Simulation summary

Compound, Space group, Method, Result
vacancy-ordered double perovskite rubidium hexachlorohafnate, -, r²SCAN+rVV10, electron effective mass m_n* (density of states) 7.5 m_0; electron effective density of states (Nc) at room temperature 5.2e+20 cm⁻³; energy of the next conduction band above the lowest one 0.00 eV; hole effective mass 2.0 m_0; valence-band density-of-states effective mass 7.7 m_0; effective valence band density of states (300 K) 5.4e+20 cm⁻³
Cs2HfTe3, Cmcm, r²SCAN+rVV10, electron effective mass m_n* (density of states) 1.8 m_0; electron effective density of states (Nc) at room temperature 6.1e+19 cm⁻³; energy of the next conduction band above the lowest one 0.73 eV; hole effective mass 0.38 m_0; valence-band density-of-states effective mass 1.7 m_0; effective valence band density of states (300 K) 5.5e+19 cm⁻³
Ta3SeIBr6, P3m1, r²SCAN+rVV10, electron effective mass m_n* (density of states) 6.1 m_0; electron effective density of states (Nc) at room temperature 3.7e+20 cm⁻³; energy of the next conduction band above the lowest one 0.93 eV; hole effective mass 6.3 m_0; valence-band density-of-states effective mass 11 m_0; effective valence band density of states (300 K) 8.7e+20 cm⁻³
La4Se5S, Immm, r²SCAN+rVV10, electron effective mass m_n* (density of states) 1.3 m_0; electron effective density of states (Nc) at room temperature 3.8e+19 cm⁻³; energy of the next conduction band above the lowest one 1.93 eV; hole effective mass 1.1 m_0; valence-band density-of-states effective mass 3.2 m_0; effective valence band density of states (300 K) 1.4e+20 cm⁻³
C13H11CuN3O2S, P-1, r²SCAN+rVV10, electron effective mass m_n* (density of states) 12 m_0; electron effective density of states (Nc) at room temperature 1e+21 cm⁻³; energy distance to the next-lowest conduction band with the same spin orientation 0.18 eV; ΔE from CBM to opposite-spin CBM 0.58 eV; hole effective mass 41 m_0; valence-band density-of-states effective mass 12 m_0
RbKP3, Fmmm, r²SCAN+rVV10, electron effective mass m_n* (density of states) 1.1 m_0; electron effective density of states (Nc) at room temperature 2.7e+19 cm⁻³; energy of the next conduction band above the lowest one 0.26 eV; hole effective mass 0.75 m_0; valence-band density-of-states effective mass 0.77 m_0; effective valence band density of states (300 K) 1.7e+19 cm⁻³
SrPbTi2O6, Amm2, r²SCAN, electron effective mass m_n* (density of states) 2.9 m_0; electron effective density of states (Nc) at room temperature 1.2e+20 cm⁻³; energy of the next conduction band above the lowest one 0.60 eV; hole effective mass 0.72 m_0; valence-band density-of-states effective mass 0.78 m_0; effective valence band density of states (300 K) 1.7e+19 cm⁻³
C12H20O5, C2, r²SCAN+rVV10, electron effective mass m_n* (density of states) 6.8 m_0; electron effective density of states (Nc) at room temperature 4.5e+20 cm⁻³; energy of the next conduction band above the lowest one 0.01 eV; hole effective mass 4.8 m_0; valence-band density-of-states effective mass 4.8 m_0; effective valence band density of states (300 K) 2.7e+20 cm⁻³
C22H32Cl2Cu2N6O10, P-1, r²SCAN+rVV10, electron effective mass m_n* (density of states) 16 m_0; electron effective density of states (Nc) at room temperature 1.6e+21 cm⁻³; energy distance to the next-lowest conduction band with the same spin orientation 0.73 eV; valence-band density-of-states effective mass 16 m_0; effective valence band density of states (300 K) 1.6e+21 cm⁻³; valence-band separation E_v1 − E_v2 within the VBM spin channel 0.17 eV
Sr(HF2)2, Fddd, r²SCAN, electron effective mass m_n* (density of states) 0.57 m_0; electron effective density of states (Nc) at room temperature 1.1e+19 cm⁻³; energy of the next conduction band above the lowest one 2.03 eV; hole effective mass 9.5 m_0; valence-band density-of-states effective mass 8.6 m_0; effective valence band density of states (300 K) 6.3e+20 cm⁻³
inverse spinel magnesium orthostannate, Imma, r²SCAN, electron effective mass m_n* (density of states) 0.33 m_0; electron effective density of states (Nc) at room temperature 4.8e+18 cm⁻³; energy of the next conduction band above the lowest one 2.38 eV; hole effective mass 3.1 m_0; valence-band density-of-states effective mass 16 m_0; effective valence band density of states (300 K) 1.6e+21 cm⁻³
Rb4H2IBr, P2/m, r²SCAN+rVV10, electron effective mass m_n* (density of states) 0.49 m_0; electron effective density of states (Nc) at room temperature 8.6e+18 cm⁻³; energy of the next conduction band above the lowest one 0.19 eV; hole effective mass 12 m_0; valence-band density-of-states effective mass 8.9 m_0; effective valence band density of states (300 K) 6.6e+20 cm⁻³
K2CeCu2S4, C2/m, r²SCAN, electron effective mass m_n* (density of states) 23 m_0; electron effective density of states (Nc) at room temperature 2.8e+21 cm⁻³; energy of the next conduction band above the lowest one 0.00 eV; hole effective mass 1.6 m_0; valence-band density-of-states effective mass 5.0 m_0; effective valence band density of states (300 K) 2.8e+20 cm⁻³
RbNa3Ag2Sb2, Pm, r²SCAN+rVV10, electron effective mass m_n* (density of states) 0.28 m_0; electron effective density of states (Nc) at room temperature 3.7e+18 cm⁻³; energy of the next conduction band above the lowest one 0.61 eV; hole effective mass 0.65 m_0; valence-band density-of-states effective mass 1.1 m_0; effective valence band density of states (300 K) 3e+19 cm⁻³
RbNa2MnBr6, P1, r²SCAN+U+rVV10, electron effective mass m_n* (density of states) 0.83 m_0; electron effective density of states (Nc) at room temperature 1.9e+19 cm⁻³; ΔE from CBM to opposite-spin CBM 3.02 eV; hole effective mass 6.3 m_0; valence-band density-of-states effective mass 4.1 m_0; effective valence band density of states (300 K) 2.1e+20 cm⁻³
CuAuS, Cmcm, r²SCAN, electron effective mass m_n* (density of states) 0.48 m_0; electron effective density of states (Nc) at room temperature 8.2e+18 cm⁻³; energy of the next conduction band above the lowest one 0.92 eV; hole effective mass 1.1 m_0; valence-band density-of-states effective mass 4.7 m_0; effective valence band density of states (300 K) 2.6e+20 cm⁻³
RbK2LuV2O8, P-3m1, r²SCAN, electron effective mass m_n* (density of states) 2.8 m_0; electron effective density of states (Nc) at room temperature 1.2e+20 cm⁻³; energy of the next conduction band above the lowest one 0.00 eV; hole effective mass 5.3 m_0; valence-band density-of-states effective mass 12 m_0; effective valence band density of states (300 K) 1.1e+21 cm⁻³
Rb2Li3Cl5, Immm, r²SCAN, electron effective mass m_n* (density of states) 0.62 m_0; electron effective density of states (Nc) at room temperature 1.2e+19 cm⁻³; energy of the next conduction band above the lowest one 1.38 eV; hole effective mass 6.6 m_0; valence-band density-of-states effective mass 11 m_0; effective valence band density of states (300 K) 9.6e+20 cm⁻³
CeCdAsO, P4/nmm, r²SCAN, electron effective mass m_n* (density of states) 1.4 m_0; electron effective density of states (Nc) at room temperature 4.3e+19 cm⁻³; energy distance to the next-lowest conduction band with the same spin orientation 0.02 eV; hole effective mass 16 m_0; valence-band density-of-states effective mass 16 m_0; effective valence band density of states (300 K) 1.6e+21 cm⁻³
IrSi3P2, P1, r²SCAN, electron effective mass m_n* (density of states) 0.49 m_0; electron effective density of states (Nc) at room temperature 8.7e+18 cm⁻³; energy of the next conduction band above the lowest one 1.04 eV; hole effective mass 0.59 m_0; valence-band density-of-states effective mass 0.93 m_0; effective valence band density of states (300 K) 2.2e+19 cm⁻³
tetrafluorodiborane, P2_1/c, r²SCAN+rVV10, electron effective mass m_n* (density of states) 2.3 m_0; electron effective density of states (Nc) at room temperature 8.9e+19 cm⁻³; energy of the next conduction band above the lowest one 0.84 eV; hole effective mass 3.7 m_0; valence-band density-of-states effective mass 10 m_0; effective valence band density of states (300 K) 7.9e+20 cm⁻³
CdUO2(TeO3)2, C2/m, r²SCAN+rVV10, electron effective mass m_n* (density of states) 35 m_0; electron effective density of states (Nc) at room temperature 5.2e+21 cm⁻³; energy of the next conduction band above the lowest one 0.16 eV; hole effective mass 1.7 m_0; in-plane m_h* 2.7 m_0; valence-band density-of-states effective mass 1.8 m_0
SrSc2O4, Cmcm, r²SCAN, electron effective mass m_n* (density of states) 0.87 m_0; electron effective density of states (Nc) at room temperature 2e+19 cm⁻³; energy of the next conduction band above the lowest one 0.23 eV; hole effective mass 3.5 m_0; valence-band density-of-states effective mass 5.6 m_0; effective valence band density of states (300 K) 3.3e+20 cm⁻³
Sc2WH6, Fm-3m, r²SCAN, electron effective mass m_n* (density of states) 1.3 m_0; electron effective density of states (Nc) at room temperature 3.8e+19 cm⁻³; energy of the next conduction band above the lowest one 1.06 eV; hole effective mass 3.6 m_0; valence-band density-of-states effective mass 12 m_0; effective valence band density of states (300 K) 1e+21 cm⁻³
C13H10BrN3, P2_1, r²SCAN+rVV10, electron effective mass m_n* (density of states) 9.3 m_0; electron effective density of states (Nc) at room temperature 7.1e+20 cm⁻³; energy of the next conduction band above the lowest one 0.00 eV; hole effective mass 3.9 m_0; valence-band density-of-states effective mass 4.5 m_0; effective valence band density of states (300 K) 2.4e+20 cm⁻³
C5H11N13O7, P-1, r²SCAN+rVV10, electron effective mass m_n* (density of states) 8.7 m_0; electron effective density of states (Nc) at room temperature 6.4e+20 cm⁻³; energy of the next conduction band above the lowest one 0.00 eV; hole effective mass 10 m_0; valence-band density-of-states effective mass 7.7 m_0; effective valence band density of states (300 K) 5.4e+20 cm⁻³
KAgPuS3, Cmcm, r²SCAN+rVV10, electron effective mass m_n* (density of states) 6.4 m_0; electron effective density of states (Nc) at room temperature 4.1e+20 cm⁻³; energy distance to the next-lowest conduction band with the same spin orientation 0.00 eV; hole effective mass 1.7 m_0; valence-band density-of-states effective mass 2.8 m_0; effective valence band density of states (300 K) 1.2e+20 cm⁻³
C7H5ON, P-1, r²SCAN+rVV10, electron effective mass m_n* (density of states) 3.2 m_0; electron effective density of states (Nc) at room temperature 1.4e+20 cm⁻³; energy of the next conduction band above the lowest one 0.17 eV; hole effective mass 17 m_0; valence-band density-of-states effective mass 12 m_0; effective valence band density of states (300 K) 1e+21 cm⁻³
Tl2PtAs2S6, P-3, r²SCAN+rVV10, electron effective mass m_n* (density of states) 3.7 m_0; electron effective density of states (Nc) at room temperature 1.8e+20 cm⁻³; energy of the next conduction band above the lowest one 0.58 eV; hole effective mass 1.7 m_0; valence-band density-of-states effective mass 1.9 m_0; effective valence band density of states (300 K) 6.6e+19 cm⁻³
NaZnZr2F11, C2/m, r²SCAN, electron effective mass m_n* (density of states) 14 m_0; electron effective density of states (Nc) at room temperature 1.4e+21 cm⁻³; energy of the next conduction band above the lowest one 0.30 eV; hole effective mass 3.4 m_0; valence-band density-of-states effective mass 10 m_0; effective valence band density of states (300 K) 8.2e+20 cm⁻³
Li2Mn3O7, P-1, r²SCAN+U, electron effective mass m_n* (density of states) 2.7 m_0; electron effective density of states (Nc) at room temperature 1.1e+20 cm⁻³; energy distance to the next-lowest conduction band with the same spin orientation 0.06 eV; ΔE from CBM to opposite-spin CBM 0.45 eV; hole effective mass 11 m_0; valence-band density-of-states effective mass 6.2 m_0
Li2CePuF8, I-4, r²SCAN+U, electron effective mass m_n* (density of states) 35 m_0; electron effective density of states (Nc) at room temperature 5.2e+21 cm⁻³; energy distance to the next-lowest conduction band with the same spin orientation 0.19 eV; ΔE from CBM to opposite-spin CBM 1.53 eV; valence-band density-of-states effective mass 33 m_0; effective valence band density of states (300 K) 4.8e+21 cm⁻³